Computed values

Compound; Symmetry; Method; Result
EuInCl3; Cmcm; r2SCAN+rVV10; site-resolved magnetic moment (Eu) 6.84 Bohr magnetons
YMnNiSi2; I-4m2; r²SCAN; "site-resolved magnetic moment (Y) 0.05 Bohr magnetons; site-resolved magnetic moment (Mn) 3.32 Bohr magnetons; site-resolved magnetic moment (Ni) 0.39 Bohr magnetons; site-resolved magnetic moment (Si) -0.04 Bohr magnetons"
In2Sc6O; Fm-3m; r²SCAN; "site-resolved magnetic moment (Sc) 0.30 Bohr magnetons; site-resolved magnetic moment (In) -0.06 Bohr magnetons"
MnTlNa2I6; R3; r2SCAN+U+rVV10; "site-resolved magnetic moment (Tl) -0.18 Bohr magnetons; site-resolved magnetic moment (Mn) 4.56 Bohr magnetons"
Bi2NpO6; Pnnm; r2SCAN+U; site-resolved magnetic moment (Np) 0.89 Bohr magnetons
Sc3Y; Cmcm; r²SCAN; site-resolved magnetic moment (Y) 0.24 Bohr magnetons
Pd14MnMg; P4/mmm; r²SCAN; site-resolved magnetic moment (Mn) 4.19 Bohr magnetons
Sc5Ga2Te2; Cmce; r²SCAN; site-resolved magnetic moment (Ga) -0.04 Bohr magnetons